1. Al1 B4 N2 Ti3 (space group P6_3/mmc): DFT-r2SCAN conventional cell volume 174.0 Å³, number of atoms in the cell 20, volume per atom 8.700 Å³
2. potassium osmium fluoride KOsF6 (space group R-3m): DFT-HSE06 unit cell volume (hexagonal axes, 24 atoms) 390.2 Å³